tetragonal Ca1 Mg2 Pd9 in #123 | DFT-r2SCAN | energy above hull: 27 meV/atom | cohesive energy: 4.01 eV/atom | states at Fermi level: 0.86 per eV per atom | unenhanced Sommerfeld coefficient: 24.5 mJ/(mol K²) | density: 9.15 g/cm³
tetragonal C4 Mo1 Ta4 in #87 | PBEsol+DMFT | electronic heat capacity coefficient γ: 6.102 mJ/(mol K²)
monoclinic Rb3 Sb3 Sn1 in #8 | r2SCAN+rVV10 | energy above hull: 19 meV/atom | cohesive energy: 2.54 eV/atom | states at Fermi level: 0.017 per eV per atom | unenhanced Sommerfeld coefficient: 0.28 mJ/(mol K²) | density: 4.35 g/cm³ | formation energy with spin-orbit coupling: -0.492 eV/atom
Li2SrCu2Sb2 in R-3m | DFT-r2SCAN | energy above hull: 7 meV/atom | cohesive energy: 3.19 eV/atom | states at Fermi level: 0.11 per eV per atom | unenhanced Sommerfeld coefficient: 1.82 mJ/(mol K²) | density: 5.24 g/cm³ | formation energy with spin-orbit coupling: -0.641 eV/atom
orthorhombic Ag2 Au9 Sr3 in #71 | DFT-r2SCAN | energy above hull: 11 meV/atom | cohesive energy: 3.53 eV/atom | states at Fermi level: 0.25 per eV per atom | unenhanced Sommerfeld coefficient: 8.3 mJ/(mol K²) | density: 11.94 g/cm³ | formation energy with spin-orbit coupling: -0.533 eV/atom
cubic Mo1 Nb6 Rh1 in #200 | DFT-r2SCAN | energy above hull: 57 meV/atom | cohesive energy: 6.35 eV/atom | states at Fermi level: 0.81 per eV per atom | unenhanced Sommerfeld coefficient: 15.20 mJ/(mol K²) | density: 9.04 g/cm³
orthorhombic Al2 Co1 Ni2 Ti1 (010) in #65, 6.2 Å film | PBEsol+DMFT | electronic heat capacity coefficient γ: 10.446 mJ/(mol K²)
Mg2Pt4Si3 in Cmce | DFT-r2SCAN | energy above hull: 42 meV/atom | cohesive energy: 5.24 eV/atom | states at Fermi level: 0.32 per eV per atom | unenhanced Sommerfeld coefficient: 6.84 mJ/(mol K²) | density: 10.8 g/cm³ | formation energy with spin-orbit coupling: -0.761 eV/atom